Simulation summary

Q: What does DFT-PBEsol give for Mo7Ir [Fm-3m, No. 225]?
A: The unit cell volume is 486.7 Å³, the number of atoms in the cell is 32 and the volume per atom is 15.21 Å³.

Task: estimate the PET-OMAD-S (machine-learned potential) result for Zn2AuBa [R3m, No. 160].
Answer: unit cell volume (hexagonal axes) 290.7 Å³, number of atoms in the cell 12 and volume per atom 24.22 Å³

Q: What does EAM (force field) give for Ni4Pt2Fe [R-3m, No. 166]?
A: The unit cell volume (hexagonal axes) is 250.5 Å³ and the number of atoms in the cell is 21.

Task: estimate the revPBE0 result for AlBiO3 [Cm, No. 8].
Answer: unit cell volume (Z = 2) 122.2 Å³

Task: estimate the DFT (r2SCAN) result for GaLi3N2 [Ia-3, No. 206].
Answer: unit cell volume 873.6 Å³ and number of atoms in the cell 96

Q: What does PET-OMat-S (machine-learned potential) give for NiCo3 [P-6m2, No. 187]?
A: The unit cell volume is 43.13 Å³, the number of formula units Z is 1 and the volume per atom is 10.78 Å³.

Q: What does PET-MAD-S 1.6 (machine-learned potential) give for CsCdBr3 [P63/mmc]?
A: The unit cell volume is 350.8 Å³ and the number of formula units Z is 2.

Q: What does DFT (r2SCAN) give for AgVOF4 [P21/c]?
A: The unit cell volume is 365.1 Å³ and the number of atoms in the cell is 28.

Q: What does PET-MAD-S 1.6 (machine-learned potential) give for GeSi7 [R3m, No. 160]?
A: The unit cell volume (hexagonal axes, 24 atoms) is 490.9 Å³.

Q: What does DFT (r2SCAN) give for fluorite-type PrH2?
A: The unit cell volume is 171.8 Å³, the number of atoms in the cell is 12 and the volume per atom is 14.32 Å³.

Q: What does HSEsol+SOC give for SnIn2Au3 [R32, No. 155]?
A: The unit cell volume (hexagonal axes) is 390.4 Å³, the number of formula units Z is 3 and the volume per atom is 21.69 Å³.

Task: estimate the rigid-ion Morse (force field) result for SnTiSi2O8 [P3, No. 143].
Answer: unit cell volume 234.1 Å³ and number of atoms in the cell 12

Task: estimate the hybrid DFT (HSE06) result for PbIn2Au2Sb [R3m, No. 160].
Answer: unit cell volume (hexagonal axes) 462.0 Å³ and number of atoms in the cell 18

Q: What does SevenNet-0 (machine-learned potential) give for GaInSbAs [I212121, No. 24]?
A: The unit cell volume is 476.5 Å³ and the number of formula units Z is 4.

Q: What does OFR2 give for Au2Cs2SeS5 [C2, No. 5]?
A: The unit cell volume (20 atoms) is 572.0 Å³.

Q: What does DFT-PBEsol give for La3YAu4Si4 [C2/m]?
A: The unit cell volume is 527.7 Å³, the number of atoms in the cell is 24 and the volume per atom is 21.99 Å³.